Calculated properties

According to PBEsol, TaW2 (P2_1/m) has a volume of the conventional unit cell (Z = 2) of 97.38 Å³. At the r²SCAN level, SrSiN2 (P2_1/c) shows a volume of the conventional unit cell (16 atoms) of 220.3 Å³ and a volume per atom of 13.77 Å³.